| Crystal | Space group | Method | Calculated VBM–CBM gap [eV] |
|---|---|---|---|
| AuCuRb4Cl8 | Cmmm | r2SCAN+D3 | 0.33 |